We ran GGA-PBE on KCN (space group No. 59) and found that its unit cell volume is 141.5 Å³ and its number of formula units Z is 2. We ran HSE12s on Ti₂Pt₂GeSi (space group No. 115) and found that its unit cell volume (6 atoms) is 101.3 Å³. When OsPdBi (space group No. 216) is calculated with GGA-PBEsol, the unit cell volume (Z = 4) is 239.0 Å³. When BiNbS2 (space group P63/mmc) is calculated with GGA-PBEsol, the unit cell volume is 169.3 Å³ and the number of formula units Z is 2. When SnBi (space group No. 119) is calculated with PET-OMat-S (machine-learned potential), the unit cell volume is 127.0 Å³ and the number of atoms in the cell is 4. We ran r²SCAN on LaLuAl₂O₆ (space group No. 123) and found that its unit cell volume (Z = 1) is 103.1 Å³. We ran AM05 on β-CuCNS (space group No. 160) and found that its unit cell volume (hexagonal axes, 12 atoms) is 201.2 Å³. We ran PET-OMat-S (machine-learned potential) on KNa₂SbS₄ (space group No. 121) and found that its unit cell volume (16 atoms) is 417.4 Å³ and its volume per atom is 26.09 Å³. When Mg₂CdHgSSe₃ (space group No. 38) is calculated with r²SCAN, the unit cell volume (16 atoms) is 428.1 Å³. When PdZn₈ (space group No. 139) is calculated with GGA-PBEsol, the unit cell volume is 246.7 Å³, the number of atoms in the cell is 18 and the volume per atom is 13.71 Å³. We ran BEEF-vdW on ZrGa₂ (space group No. 63) and found that its unit cell volume is 225.0 Å³ and its number of atoms in the cell is 12. When Si₂CGe (space group No. 156) is calculated with AM05, the unit cell volume (4 atoms) is 60.13 Å³. When TaPt₄ (space group No. 87) is calculated with r²SCAN, the unit cell volume is 155.8 Å³, the number of formula units Z is 2 and the volume per atom is 15.58 Å³. When CaMgZn₂In (space group No. 119) is calculated with HSE03, the unit cell volume (10 atoms) is 228.3 Å³. We ran MACE-MPA-0+D3(BJ) (machine-learned potential) on Ba₃In₂As₂P₂ (space group No. 5) and found that its unit cell volume (36 atoms) is 1099 Å³. We ran BLYP on Si₄GeSn₃ (space group No. 215) and found that its unit cell volume is 227.5 Å³ and its number of formula units Z is 1.